Computed values

* orthorhombic In2SnO5 (Pnnm, No. 58): r²SCAN magnetic moment 0.00 μB per formula unit
* rhombohedral Pt2Te3 (R-3c, No. 167): optB86b-vdW total spin moment per formula unit 0.00 μB
* Tl5SrTiNbSe8 (P21): r2SCAN+rVV10 total magnetic moment 0.00 μB/formula unit
* monoclinic AgSbS2 (C2/c, No. 15): r2SCAN+rVV10 total magnetic moment 0.00 μB/formula unit
* orthorhombic TbNiGe (Pnma, No. 62): r²SCAN (remark: 4f moments left out) net magnetic moment 0.00 μB per formula unit
* Y2Tl5O2 (I4/mmm): r2SCAN+rVV10 total spin moment per formula unit 0.00 μB
* LiNiN (Pmma): r2SCAN+rVV10 net magnetic moment 0.00 μB/formula unit
* rhombohedral EuCdSTe (R3m, No. 160): HSE06 (remark: another spin order may be lower) total magnetic moment per formula unit 7.0 Bohr magnetons
* SrBe2Sb2 (P-3m1): r²SCAN total magnetic moment per formula unit 0.00 μB
* Heusler FeCo2Si: PBEsol net moment 5.19 μB/formula unit
* cubic ZrPtZn2 (Fm-3m, No. 225): r²SCAN magnetic moment per formula unit 0.00 μB
* tetragonal MgBeTe2 (I-42d, No. 122): r2SCAN+rVV10 net magnetic moment 0.00 μB per formula unit
* tetragonal KAgF4 (I4/mcm, No. 140): r²SCAN magnetic moment 0.00 μB/formula unit
* monoclinic Na2NiSn2O6 (C2/m, No. 12): r2SCAN+U (remark: the magnetic order is undecided) total magnetic moment per formula unit 2.00 μB
* KMnSe2 (I-4m2): PBE total magnetic moment 4.0 μB/formula unit
* Sc4GeAs3 (Cmmm): r²SCAN total magnetic moment 0.00 μB/formula unit
* tetragonal BeBP3 (I41md, No. 109): r²SCAN total spin moment 0.00 μB/formula unit
* CoBeB (P21/m): r²SCAN total magnetic moment 0.00 μB per formula unit
* orthorhombic Na2BeSe2 (Ibam, No. 72): r²SCAN magnetic moment 0.00 μB per formula unit
* cubic EuB6 (Pm-3m, No. 221): optB86b-vdW total spin moment 6.82 μB/formula unit
* orthorhombic Na2SiSe3 (Ama2, No. 40): r²SCAN net magnetic moment 0.00 μB per formula unit
* tetragonal Y5Ni2Bi (I4/mcm, No. 140): r²SCAN total magnetic moment per formula unit 0.00 μB
* Ca3NiGa3Ge2 (P-62m): PBE net magnetic moment 0.00 μB per formula unit
* rhombohedral PbNb2S4 (R-3m, No. 166): r²SCAN total magnetic moment per formula unit 0.00 μB
* monoclinic MnSi2P4 (Cm, No. 8): PBE total magnetic moment 1.00 μB per formula unit
* spinel CdIn2S4: r2SCAN+rVV10 net moment 0.00 μB/formula unit
* monoclinic ZnBeGe2N4 (Pm, No. 6): r2SCANh magnetic moment per formula unit 0.00 μB
* orthorhombic Sr4NiTaO8 (Cmcm, No. 63): r2SCAN+U (remark: the magnetic order is undecided) net moment per formula unit 1.00 μB
* orthorhombic Sr7Cu8VO16 (Imm2, No. 44): r2SCAN+U magnetic moment 2.01 μB per formula unit
* tetragonal KIr4As3 (P4/mmm, No. 123): r²SCAN magnetic moment 0.00 μB per formula unit
* hexagonal Pd2Te3Se (P63mc, No. 186): r²SCAN magnetic moment per formula unit 0.00 μB
* SrErAu2Ga2 (P-3m1): r²SCAN (remark: another spin order may be lower) magnetic moment 3.00 μB/formula unit